| formula | symmetry | functional | result |
|---|---|---|---|
| B2 NaI | - | PET-OMat-S (machine-learned potential) | cell volume V (2 atoms) 67.17 Å³ |
| LiInTe2 | P-4m2 | MS2 | cell volume V (Z = 1) 130.3 Å³ |
| NbZrB2 | Amm2 | vdW-DF-cx | cell volume V (8 atoms) 98.04 Å³ |
| Gd2LuNi9 | R3m | r2SCAN | cell volume V (hexagonal axes) 504.0 Å³; number of atoms in the cell 36 |
| TiVCN | R3m | revTPSS | cell volume V (hexagonal axes, 12 atoms) 111.1 Å³; volume per atom 9.255 Å³ |
| GaNbO4 | I-4m2 | SCAN+rVV10 | cell volume V 144.7 Å³; number of formula units Z 2 |
| perovskite Ti3AlC | - | LAK | cell volume V 74.06 Å³; number of formula units Z 1 |
| AcS2 | Pnma | r2SCAN | cell volume V (Z = 8) 612.5 Å³ |